Calculated properties

Formula & Space group & System & Method & Surface formation energy [J/m2] \\
\hline
Sc$_4$SeS$_2$(0001) slab & R-3m & terminated by Sc over S & DFT (r2SCAN) & 1.33 \\
SnAu$_2$Sc$_2$(211) slab & P4/mbm & - & DFT (r2SCAN) & 1.17 \\